{"compound": "SnSe", "space_group": "P63/mmc", "method": "r²SCAN+rVV10", "conventional cell volume [Å³]": 108.0, "number of atoms in the cell": 4}
{"compound": "Cs2ThAu2Se4", "space_group": "C2/m", "method": "DFT (r2SCAN)", "conventional cell volume (18 atoms) [Å³]": 601.0}
{"compound": "Ti2CN", "space_group": "P4/mmm", "method": "AM05", "conventional cell volume (4 atoms) [Å³]": 38.41, "volume per atom [Å³]": 9.602}
{"compound": "ordered GaSe0.5S0.5", "space_group": "R3m", "method": "DFT (LDA)", "conventional cell volume (hexagonal axes) [Å³]": 266.1, "number of atoms in the cell": 12, "volume per atom [Å³]": 22.18}
{"compound": "Ga3Al3P2Sb4", "space_group": "Cm", "method": "PET-OMAD-S (machine-learned potential)", "conventional cell volume [Å³]": 615.8, "number of formula units Z": 2}
{"compound": "MgUCl6", "space_group": "C2/m", "method": "r²SCAN+rVV10", "conventional cell volume (16 atoms) [Å³]": 424.3}
{"compound": "Zn2CdSnO4", "space_group": "Imm2", "method": "DFT (r2SCAN)", "conventional cell volume [Å³]": 258.3, "number of formula units Z": 2}
{"compound": "MgB2C3", "space_group": "C2/c", "method": "DFT (r2SCAN)", "conventional cell volume (48 atoms) [Å³]": 464.2}
{"compound": "AuGeAs", "space_group": "R3m", "method": "PBEsol+D3", "conventional cell volume (hexagonal axes, Z = 3) [Å³]": 207.6}
{"compound": "SrPtAl2", "space_group": "P21/m", "method": "hybrid DFT (HSE06)", "conventional cell volume [Å³]": 178.7, "number of formula units Z": 2}
{"compound": "SnGe3C2", "space_group": "P3m1", "method": "DFT (PBEsol)", "conventional cell volume (6 atoms) [Å³]": 101.0}
{"compound": "InAlGaP3", "space_group": "Cc", "method": "DFT (r2SCAN)", "conventional cell volume [Å³]": 528.6, "number of atoms in the cell": 24}
{"compound": "InGaPAs", "space_group": "P3m1", "method": "DFT (PBE)", "conventional cell volume (4 atoms) [Å³]": 100.4}
{"compound": "BaIn2P2", "space_group": "C2/m", "method": "DFT (r2SCAN)", "conventional cell volume [Å³]": 281.2, "number of formula units Z": 2}
{"compound": "Y5Si2O12", "space_group": "C2/m", "method": "SevenNet-0 (machine-learned potential)", "conventional cell volume (Z = 2) [Å³]": 476.8, "volume per atom [Å³]": 12.55}
{"compound": "Y2Al2GeSi", "space_group": "Amm2", "method": "SevenNet-0 (machine-learned potential)", "conventional cell volume [Å³]": 242.4, "number of formula units Z": 2, "volume per atom [Å³]": 20.20}